Simulation summary

r2SCAN predicts that Ag$_{2}$Na (Fd$\bar{3}$m) (+0.5% biaxial strain parallel to (001)) has an out-of-plane (c-axis) ρλ product of 13.61 10⁻¹⁶ Ω m².

PBE predicts that Ru$_{3}$TaAl$_{2}$ (P4/mmm) has a N(E) within ~0.2 eV of E$_{F}$ of 0.346 states/eV per atom.

r2SCAN+rVV10 predicts that GdBa$_{2}$KTe$_{4}$ (I$\bar{4}$m2) has a calculated E$_{g}$^dir of 1.27 eV.

r2SCAN+rVV10 predicts that WNb$_{2}$O$_{7}$F (Cmmm) has a calculated VBM–CBM gap of 0.00 eV.

r2SCAN gives LuYMn4 (F-43m) a mass per unit volume of 6.84 g/cm3, an energy relative to competing phases of 3 meV/atom, a cohesive energy per atom of 3.66 eV atom⁻¹ and a DOS at E$_{F}$ of 0.62 per eV per atom.

PET-OMat-S (machine-learned potential) gives vacancy-ordered double perovskite rubidium hexabromotellurate a volume per atom of 38.3 Å^3/atom.

PET-MAD-S 1.6 (machine-learned potential) gives V6CN5 (P2/m) a bulk modulus B of 276 GPa.

HSE06 predicts that ZnCu$_{2}$B$_{2}$Se$_{5}$ (C2) has a calculated VBM–CBM gap of 2.52 eV.

PBEsol predicts that CrB-type strontium monosilicide (Cmcm) (remark: doubtful) has a mean magnitude of the group velocity on the Fermi surface of 3.581 10⁵ m/s.

PBEsol predicts that a freestanding sheet of GeSe$_{2}$ (germanium diselenide) has a calculated occupied-unoccupied gap of 0.000 eV.

PET-MAD-S 1.6 (machine-learned potential) predicts that Ti$_{2}$ZrHfN$_{4}$ (I$\bar{4}$m2) has a lowest q = 0 optical phonon frequency ν$_{opt}$ (minus sign if imaginary) of 154.8 1/cm.

r2SCAN gives Bi$_{2}$LaO$_{4}$Cl (P4/mmm) a lowest q = 0 optical phonon frequency ν$_{opt}$ (minus sign if imaginary) of 51.81 1/cm.

DD-RSH-CAM with spin-orbit coupling gives demicheleite-(I) (bismuth sulfoiodide) (Pnma) a calculated DD-RSH-CAM minimum direct gap minus fundamental gap of 0.02 eV.

r2SCAN gives Cs$_{3}$KO$_{4}$ (Pm) an energy relative to competing phases of 17 meV/atom.

r2SCAN+U gives MnAgRb$_{2}$F$_{6}$ (I4/mmm) a magnetic moment of 0.40 μB per atom.

In experiments on the (110) surface of GaP (F-43m), the surface ionisation energy is 5.98 eV (single crystal, (110) face, 1x1 surface). PBE predicts that the (110) surface of zinc-blende GaP (F-43m) (15.6 Å film) has a surface ionization potential (IP) of 5.30 eV.

revPBE predicts that AlLaLu$_{2}$O$_{6}$ (I4/m) (remark: doubtful) has a hole effective mass (harmonic mean over directions) of 1.583 m_e.

r2SCAN predicts that KLiN$_{6}$ (C2/m) has a volume per atom of 14.7 Å^3/atom.

r2SCAN gives Ca2C3 (C2/m) a mass per unit volume of 2.66 g/cm3 and a cohesive energy per atom of 5.67 eV atom⁻¹.

r2SCAN+U gives VAlCoO$_{5}$ (C2/c) a calculated E$_{g}$^dir of 2.40 eV.

MEAM (force field) gives L12 Cu$_{3}$Pt (ε$_{biax}$ = +1.5% in the (111) plane, all other strains zero) a lowest q = 0 optical phonon frequency ν$_{opt}$ (minus sign if imaginary) of 98.07 1/cm.

r2SCAN predicts that LuRuH6 (I-4m2) has a mass per unit volume of 6.04 g/cm3 and a cohesive energy per atom of 3.29 eV atom⁻¹.

RPBE gives the (0001) surface of Pt6Tl4B (R-3m) a RPBE adsorption energy of C of 3.65 eV, a CH$_{3}$ adsorption energy (RPBE) of 1.52 eV and a difference in adsorption energy (C minus CH$_{3}$) calculated with the RPBE functional of 2.13 eV.

r2SCAN+D4 predicts that BiLuTe$_{2}$S (Pnma) has a magnetic moment of 0.00 μB per atom.